DFT results

Formula & Space group & Theory & Remark & Result \\
\hline
Cu3Au-type Mn3Ge & - & PBEsol+DMFT & - & highest long-lived on-site d-electron moment in the paramagnetic (PM) phase 2.844 Bohr magnetons; largest instantaneous d-electron local moment 3.205 Bohr magnetons \\
InGeTe3 & P-31m & r2SCAN+SOC & The undoped crystal's own electrons and holes change the coefficient by 10 μV/K or more up to 10¹⁸ per cm³ at 600 K and up to 10¹⁹ at 900 K, and the second set's often at heavier doping and lower temperature too. Those values, of which some even have their sign reversed, hang on the gap, and on giving electrons and holes the same relaxation time. r2SCAN usually makes a gap too narrow. HSE06 gives these bands a gap of 0.78 eV & ratio of a-axis electrical conductivity to relaxation time at 300 K without doping 6.4e-05 ×10¹⁸ per Ω m s; ratio of a-axis electrical conductivity to relaxation time at 600 K without doping 0.031 ×10¹⁸ per Ω m s; ratio of a-axis electrical conductivity to relaxation time at 900 K without doping 0.35 ×10¹⁸ per Ω m s; undoped conductivity σ along lattice vector c divided by scattering time τ at 300 K 3.1e-05 ×10¹⁸ per Ω m s; undoped conductivity σ along lattice vector c divided by scattering time τ at 600 K 0.023 ×10¹⁸ per Ω m s; undoped conductivity σ along lattice vector c divided by scattering time τ at 900 K 0.33 ×10¹⁸ per Ω m s \\
NaTlFe2I8 & C2/m, #12 & r2SCAN+U+rVV10 & - & occupied I 5p band center relative to the valence band maximum -1.48 eV \\
Zr2HSe & P4/nmm, #129 & r2SCAN+rVV10 & - & D_calc 6.59 g/cc; energy above the convex hull of competing phases 74 meV per atom; cohesive energy 5.23 eV atom⁻¹; total density of states (TDOS) at EF 0.31 per eV per atom \\
ZnPt2Si2 & C2/m & DFT-PBEsol & - & calculated band gap Eg 0.00 eV \\
C11H17NO2 & P2_1, #4 & r2SCAN+rVV10 & - & bulk modulus 16 GPa \\
K2Fe(SO4)2·2H2O & P-1, #2 & r2SCAN+U & - & energy above the convex hull 0.0 meV per atom; D_calc 2.70 g/cc \\
Fe4AlGe & C2/m & r2SCAN, under hydrostatic pressure & - & bulk modulus under hydrostatic pressure 151 GPa \\
TaCoNi2 & Pmmn, #59 & DFT-r2SCAN & - & plasma frequency ωp 2.59 eV; Fermi velocity vF (rms) 2.89 ×10⁵ m/s; product of resistivity and mean free path 22.6 ×10⁻¹⁶ Ω m²; lowest Drude plasma frequency 2.53 eV; ħω_p (max) 2.66 eV; product of bulk resistivity and mean free path (ρ0λ) along the optimal axis 22.3 ×10⁻¹⁶ Ω m² \\
La3GaTe2 & Fddd, #70 & DFT-HSE06 & - & calculated band gap Eg 0.00 eV \\
MgNb4VO12 & P1 & r2SCAN+U & - & energy above the convex hull 98 meV per atom; D_calc 4.85 g/cc \\
Sc5Co4Ni & P4/mmm & DFT-r2SCAN & - & first-neighbor distance r(Sc–Co) 2.69 Å; first-neighbor distance r(Sc–Ni) 2.74 Å \\